Calculated properties

Formula & Space group & Theory & Result \\
\hline
LaHfBi3 & Pbcm & r2SCAN+rVV10 & mean Bader charge (La) 1.47 e; mean Bader charge (Hf) 1.28 e; mean Bader charge (Bi) -0.92 e \\
Ru5Ir7 & Cm & r2SCAN & mean Bader charge (Ru) 0.24 e; mean Bader charge (Ir) -0.17 e \\
Ba5Ag2N2 & C2/m & r2SCAN+rVV10 & mean Bader charge (Ba) 1.12 e; mean Bader charge (Ag) -0.99 e; mean Bader charge (N) -1.81 e \\
NaReO2F4 & P-421m & r2SCAN+rVV10 & mean Bader charge (Na) 0.91 e; mean Bader charge (Re) 3.23 e; mean Bader charge (O) -0.70 e; mean Bader charge (F) -0.69 e \\
Co3Ir & I4/mmm & r2SCAN & mean Bader charge (Co) 0.29 e; mean Bader charge (Ir) -0.86 e \\
C14H11F6N2OP & P-1 & r2SCAN+rVV10 & mean Bader charge (C) 0.23 e; mean Bader charge (H) 0.15 e; mean Bader charge (P) 4.00 e; mean Bader charge (O) -1.23 e; mean Bader charge (N) -1.36 e; mean Bader charge (F) -0.83 e \\
LiMgAsO4 & Pnma & r2SCAN & mean Bader charge (Li) 0.91 e; mean Bader charge (Mg) 1.77 e; mean Bader charge (As) 2.79 e; mean Bader charge (O) -1.37 e \\
C14H6F8Si & C2/c & r2SCAN+rVV10 & mean Bader charge (Si) 2.93 e; mean Bader charge (C) 0.15 e; mean Bader charge (H) 0.05 e; mean Bader charge (F) -0.67 e \\
Mn2PdTe4 & C2/m & r2SCAN & mean Bader charge (Mn) 0.91 e; mean Bader charge (Pd) -0.10 e; mean Bader charge (Te) -0.43 e \\
SrCa3 & P4/mmm & r2SCAN & mean Bader charge (Sr) 0.80 e; mean Bader charge (Ca) -0.27 e \\
U2Cu4As5 & I4/mmm & r2SCAN & mean Bader charge (U) 1.61 e; mean Bader charge (Cu) 0.17 e; mean Bader charge (As) -0.78 e \\
Sr2PtAuGa4 & Amm2 & r2SCAN & mean Bader charge (Sr) 1.38 e; mean Bader charge (Pt) -1.50 e; mean Bader charge (Au) -1.32 e; mean Bader charge (Ga) 0.02 e \\
CuTiSnS4 & Imma & r2SCAN & mean Bader charge (Cu) 0.61 e; mean Bader charge (Ti) 1.79 e; mean Bader charge (Sn) 1.54 e; mean Bader charge (S) -0.99 e \\
La4FeIn & Immm & r2SCAN & mean Bader charge (La) 0.78 e; mean Bader charge (Fe) -1.30 e; mean Bader charge (In) -1.81 e \\
VSbF2 & C2/m & r2SCAN+U+rVV10 & mean Bader charge (V) 1.61 e; mean Bader charge (Sb) 0.03 e; mean Bader charge (F) -0.82 e \\
C2HCl5 & P21/c & r2SCAN+rVV10 & mean Bader charge (C) 0.34 e; mean Bader charge (H) 0.16 e; mean Bader charge (Cl) -0.17 e \\
CaYAu2 & P4/mmm & r2SCAN & mean Bader charge (Ca) 1.38 e; mean Bader charge (Y) 1.72 e; mean Bader charge (Au) -1.55 e \\
CaCoRuP2 & I-4m2 & r2SCAN & mean Bader charge (Ca) 1.44 e; mean Bader charge (Co) 0.11 e; mean Bader charge (Ru) -0.21 e; mean Bader charge (P) -0.67 e \\
GeB4O7 & Pmn21 & r2SCAN & mean Bader charge (Ge) 1.44 e; mean Bader charge (B) 2.44 e; mean Bader charge (O) -1.60 e \\
La2NiCuBi4 & P-4m2 & r2SCAN+rVV10 & mean Bader charge (La) 1.45 e; mean Bader charge (Ni) -0.37 e; mean Bader charge (Cu) -0.19 e; mean Bader charge (Bi) -0.59 e \\
LiNd2Si2 & P4/mbm & r2SCAN & mean Bader charge (Li) 0.85 e; mean Bader charge (Nd) 1.23 e; mean Bader charge (Si) -1.65 e \\
Ag3MgF6 & P21/c & r2SCAN & mean Bader charge (Ag) 0.95 e; mean Bader charge (Mg) 1.79 e; mean Bader charge (F) -0.77 e \\
La5Au3 & C2/m & r2SCAN & mean Bader charge (La) 1.14 e; mean Bader charge (Au) -1.90 e \\
VCo2Al3 & P4/mmm & r2SCAN & mean Bader charge (V) 0.22 e; mean Bader charge (Co) -2.25 e; mean Bader charge (Al) 1.43 e \\